Compound, Functional, Remark, Result
InAlAs (In content 56.25%)/InAsP (P content 87.5%) interface (substrate: InP(001)), HSE06+SOC, -, ΔE_c (InAs0.125P0.875 relative to In0.5625Al0.4375As) -0.206 eV; ΔE_v (In0.5625Al0.4375As relative to InAs0.125P0.875) 0.147 eV; calculated E_g(In0.5625Al0.4375As) 1.293 eV; calculated E_g(InAs0.125P0.875) 1.234 eV
AlAsP (P content 18.75%)/AlGaAs (Al content 31.25%) interface (substrate: GaAs(110)), HSE06+SOC, -, ΔE_c (Al0.3125Ga0.6875As relative to AlAs0.8125P0.1875) 0.214 eV; ΔE_v (AlAs0.8125P0.1875 relative to Al0.3125Ga0.6875As) -0.482 eV; calculated E_g(AlAs0.8125P0.1875) 1.99 eV; calculated E_g(Al0.3125Ga0.6875As) 1.72 eV
K0.5Ag0.5Nb0.75Sb0.25O3/PbTiO3 interface (substrate: SrTiO3(001)), a dielectric-dependent hybrid+SOC, this method failed a lab check: barrier for electrons, ΔE_c (PbTiO3 relative to K0.5Ag0.5Nb0.75Sb0.25O3) 0.382 eV
Hg0.5625Zn0.4375S/ZnSe on GaAs(001), HSE06+SOC, -, ΔE_c (ZnSe relative to Hg0.5625Zn0.4375S) 1.137 eV; ΔE_v (Hg0.5625Zn0.4375S relative to ZnSe) -0.221 eV; calculated E_g(Hg0.5625Zn0.4375S) 1.402 eV; calculated E_g(ZnSe) 2.318 eV
GaSb/AlAs0.125Sb0.875 on InAs(110), HSE06+SOC, -, ΔE_c (AlAs0.125Sb0.875 relative to GaSb) 0.338 eV; ΔE_v (GaSb relative to AlAs0.125Sb0.875) 0.531 eV; calculated E_g(GaSb) 0.619 eV; calculated E_g(AlAs0.125Sb0.875) 1.49 eV
Si0.65625Ge0.34375/Si on Ge(001), HSE06+SOC, -, ΔE_c (Si relative to Si0.65625Ge0.34375) -0.287 eV; ΔE_v (Si0.65625Ge0.34375 relative to Si) 0.166 eV; calculated E_g(Si0.65625Ge0.34375) 0.589 eV; calculated E_g(Si) 0.469 eV
InAsP (P content 87.5%)/InGaAs (In content 43.75%) interface (substrate: InP(001)), HSE06+SOC, -, ΔE_c (In0.4375Ga0.5625As relative to InAs0.125P0.875) -0.238 eV; ΔE_v (InAs0.125P0.875 relative to In0.4375Ga0.5625As) -0.369 eV; calculated E_g(InAs0.125P0.875) 1.23 eV; calculated E_g(In0.4375Ga0.5625As) 0.627 eV
SrZrO3/PbHfO3 interface (substrate: KTaO3(001)), a dielectric-dependent hybrid+SOC, this method failed a lab check: barrier for electrons, ΔE_c (PbHfO3 relative to SrZrO3) -1.57 eV
Si/SiGe (Ge content 71.875%) interface (substrate: Si0.5Ge0.5(001)), HSE06+SOC, -, ΔE_c (Si0.28125Ge0.71875 relative to Si) 0.572 eV; ΔE_v (Si relative to Si0.28125Ge0.71875) -0.495 eV; calculated E_g(Si) 0.793 eV; calculated E_g(Si0.28125Ge0.71875) 0.870 eV
AlGaSb (Al content 31.25%)/AlGaSb (Al content 43.75%) interface (substrate: Al0.4375Ga0.5625Sb(001)), HSE06+SOC, -, ΔE_c (Al0.4375Ga0.5625Sb relative to Al0.3125Ga0.6875Sb) 0.115 eV; ΔE_v (Al0.3125Ga0.6875Sb relative to Al0.4375Ga0.5625Sb) 0.061 eV; calculated E_g(Al0.3125Ga0.6875Sb) 0.949 eV; calculated E_g(Al0.4375Ga0.5625Sb) 1.125 eV
Ge/Si0.5625Ge0.3125Sn0.125 interface (substrate: Si0.25Ge0.75(001)), HSE06+SOC, -, ΔE_c (Si0.5625Ge0.3125Sn0.125 relative to Ge) -0.189 eV; ΔE_v (Ge relative to Si0.5625Ge0.3125Sn0.125) 0.300 eV; calculated E_g(Ge) 0.704 eV; calculated E_g(Si0.5625Ge0.3125Sn0.125) 0.814 eV
GaAsP (P content 43.75%)/InGaP (In content 56.25%) interface (substrate: GaAs(001)), HSE06+SOC, -, ΔE_c (In0.5625Ga0.4375P relative to GaAs0.5625P0.4375) -0.140 eV; ΔE_v (GaAs0.5625P0.4375 relative to In0.5625Ga0.4375P) 0.303 eV; calculated E_g(GaAs0.5625P0.4375) 1.67 eV; calculated E_g(In0.5625Ga0.4375P) 1.84 eV
β-Ga2O3/β-(Al0.625Ga0.375)2O3 interface (substrate: β-(Al0.625Ga0.375)2O3(010)), a dielectric-dependent hybrid+SOC, -, ΔE_c (β-(Al0.625Ga0.375)2O3 relative to β-Ga2O3) 1.41 eV; calculated E_g(β-Ga2O3) 5.26 eV; calculated E_g(β-(Al0.625Ga0.375)2O3) 6.74 eV
InAlP (In content 18.75%)/GaAsP (P content 56.25%) interface (substrate: GaAs0.1875P0.8125(001)), HSE06+SOC, -, ΔE_c (GaAs0.4375P0.5625 relative to In0.1875Al0.8125P) 0.531 eV; ΔE_v (In0.1875Al0.8125P relative to GaAs0.4375P0.5625) -0.735 eV; calculated E_g(In0.1875Al0.8125P) 2.141 eV; calculated E_g(GaAs0.4375P0.5625) 1.937 eV
GaPSb (Sb content 31.25%)/AlAsP (P content 6.25%) interface (substrate: GaAs(110)), HSE06+SOC, -, ΔE_c (AlAs0.9375P0.0625 relative to GaP0.6875Sb0.3125) -0.276 eV; ΔE_v (GaP0.6875Sb0.3125 relative to AlAs0.9375P0.0625) 0.785 eV; calculated E_g(GaP0.6875Sb0.3125) 1.477 eV; calculated E_g(AlAs0.9375P0.0625) 1.986 eV
GaAsP (P content 50%)/AlP interface (substrate: GaAs(001)), HSE06+SOC, -, ΔE_c (AlP relative to GaAs0.5P0.5) -0.611 eV; ΔE_v (GaAs0.5P0.5 relative to AlP) 0.763 eV; calculated E_g(GaAs0.5P0.5) 1.73 eV; calculated E_g(AlP) 1.89 eV